Calculated properties

- monoclinic Ge₂Na₃Te₆U (No. 12): HSE06 calculated band gap 0.90 eV
- LiCdRuF6 (P-31c): r²SCAN field gradient Vzz (Li) -0.032 ×10²¹ V/m², field gradient's asymmetry (Li) 0.00, quadrupole coupling size (Li) 0.031 MHz, highest NQR line (Li) 0.015 MHz, field gradient Vzz (Cd) -1.49 ×10²¹ V/m², field gradient's asymmetry (Cd) 0.00
- tetragonal MgMnSe₂ (No. 123): r²SCAN (remark: not the ground state) largest spin moment on one atom 4.622 μB, orbital moment of the most magnetic element 0.005 μB
- monoclinic CoO₈RbRu₂ (No. 12): r²SCAN mean spins within spheres (Co) 2.53 μB
- MnPdZnGa (F-43m): r²SCAN unscreened plasma energy of free electrons 6.64 eV, lowest plasmon 14.09 eV, plasmonic quality −ε1/ε2 at 633 nm 0.40, sunlight absorbed by an opaque piece 40 %, daylight through a 10 nm film 46 %, mean interband ε2 from 800 to 2500 nm 9.5
- orthorhombic YSi(001)/B1 ErAs(100) interface: r2SCAN+rVV10 work of separation 1.31 J/m², shortest distance across 2.83 Å, contact potential -0.79 eV
- monoclinic Ag₂CuNi₃O₆ (No. 12): r²SCAN (remark: doubtful) bulk modulus 175 GPa
- rhombohedral ordered Mg₀.₅Cd₀.₅Se (No. 160), fluorine dopant on a selenium site, 3a position (0, 0, 0.37), optimal growth conditions for forming this defect: r2SCAN+rVV10 with HSE06 band edges formation energy with Fermi level at valence band top (charge +1) 0.33 eV, formation energy with Fermi level at valence band top (charge -1) 4.19 eV
- cubic Ir(110)/calcium ferrite-type SrIn₂O₄(001) interface: r2SCAN+rVV10 shortest distance across 1.97 Å, interface dipole 1.23 eV
- tetragonal MnNbPt₆ (No. 123): r²SCAN interband ε2 (3 eV) 25, interband ε2 (5 eV) 7.2
- orthorhombic ordered SnSe₀.₅S₀.₅ (No. 31), T = 300 K: r2SCAN+rVV10 frequency below which heat is carried (50%) 40 cm-1, frequency below which heat is carried (90%) 142 cm-1
- CuGeAsS (Pca21), temperature: 300: r²SCAN lattice thermal conductivity along c at 300 K by the Boltzmann equation in r2SCAN 9.23 W/(m K)
- orthorhombic AuInPtRh (No. 47): r²SCAN interband ε2 (0.5 eV) 53, interband ε2 (0.75 eV) 32, interband ε2 (1 eV) 26, interband ε2 (1.25 eV) 22, interband ε2 (1.5 eV) 24, interband ε2 (2 eV) 20
- tetragonal K₃O₈V (No. 121): AM05 (remark: doubtful) mean electronic relative permittivity 2.942, long-wavelength refractive index (mean over directions) 1.715
- tetragonal FeGdO₄ (No. 141): r2SCAN+U energy above hull 201 meV/atom, density 5.63 g/cm³
- orthorhombic Ag₂O₄S(111) surface (No. 70), top layer Ag, then O: r²SCAN outer atoms move out from slab middle (Ag) -0.36 Å